According to HISS, SrPdRuGe2 (space group I-4m2) (remark: without LO-TO splitting) has a highest-frequency Γ mode without LO–TO splitting of 255 cm-1.
At the r2SCAN with HSE06 band edges level, O vacancy in LuBiO3 (space group C2/c) (site 8f at 0.15 0.04 0.83, in the growth that favours it most) (remark: further charges may be stable) shows an energy of formation for net charge +2 with the electron chemical potential at the VBM of -3.40 eV, an energy of formation for net charge +1 with the electron chemical potential at the VBM of -0.35 eV, an energy of formation for net charge 0 with the electron chemical potential at the VBM of 2.43 eV, an energy of formation for net charge -1 with the electron chemical potential at the VBM of 5.96 eV and an energy of formation for net charge -2 with the electron chemical potential at the VBM of 9.03 eV.
According to MS-B86bl, CaN₂ (space group I4/mmm) has an atomic volume of 13.3 Å3/atom.
At the r2SCAN with HSE06 band edges level, the Hᵢ defect in In₇GeIrO₈ (space group F-43m) shows an ε(+/0) − E_v of 1.38 eV and an E_c − ε(+/0) of 0.01 eV.
According to r2SCAN+rVV10, orthorhombic Sr₂PdO₃(001) on top of monoclinic PbTi₃O₇(100) has a work of separation of 0.85 J m⁻², a minimum interfacial distance of 2.23 Å and an interfacial dipole of -0.56 eV.
At the r2SCAN level, a ZnO(10-10) slab (space group P6₃mc) (top layer ZnO, then Zn₂O₂) shows an occupied surface-state energy referenced to the valence band top of 0.66 eV and a scalar surface stress ½ Tr f (positive if tensile) of -1.2 N/m.
At the r2SCAN level, ZnTa2O6 (space group P321) shows a mean Zn on-site force constant of 142 N/m, a mean Ta on-site force constant of 490 N/m and a mean O on-site force constant of 229 N/m.
According to r2SCAN+U, LaNi₂O₄ (space group C2/c) has an atomic volume of 12.0 Å3/atom.
At the r2SCAN+rVV10 level, AsS₅F (space group P1) shows a NN As–F separation of 1.78 Å and a minimum S–S interatomic distance of 2.03 Å.
According to r2SCAN with spin–orbit coupling, TiNi₂Pd₆ (space group C2/m) has a magnetic polarization J (spin only) of 0.17 T.
According to r2SCAN with HSE06 band edges, the N_{O} defect in Sr₃SbBO₃ (space group P6₃/mmc) (remark: further charges may be stable) has an unpaired electron count at charge 0 of 1 and an unpaired electron count at charge -1 of 0.00.
According to r2SCAN, SrEu₂Ti₂O₇ (space group I4/mmm) has an atomic volume of 12.7 Å3/atom.
According to r2SCAN, La6MgIn5 (space group Cmmm) has a (ρλ)_max (worst transport axis) of 35.7 ×10⁻¹⁶ Ω m².
At the r2SCAN level, HfBe4C3 (space group R-3m) shows a magnetization M of 0.00 μ_B/atom.
At the HSE06+D3(BJ) level, the Zr_{Hf}⁰ defect (site 1 of 2) in ordered Hf₀.₅Zr₀.₂₅Ti₀.₂₅S₂ (space group P3m1) (simulation box of 36 atoms) shows a calculated max. energy gap near E_F of 1.243 eV and a calculated energy of the lowest unoccupied state relative to the highest occupied state of 1.243 eV.
Measurements on SiC (6H, P63mc) find a refractive index of 2.68 (at 620 nm, along c, 293 K). Measurements on SiC (moissanite, hexagonal, Z = 6, P63mc) find a refractive index of 2.654 (at 589 nm, in the basal plane). At the r2SCAN level, 8H-SiC (space group P63mc) shows an ordinary refractive index of 2.557 and an index of refraction for c-polarized light of 2.588.